At the r2SCAN level, the (001) surface plane of Pd2P2O7 [C2/c] (half a layer of Pd termination above 2 O, from the bulk band edges) shows a valence band maximum below the vacuum level of 7.16 eV.
At the HSE06 level, the (10-14) surface plane of Ba4CaS5 [R-3m] (S termination above Ba, S and Ba, from the bulk band edges) shows a valence band maximum below the vacuum level of 5.75 eV.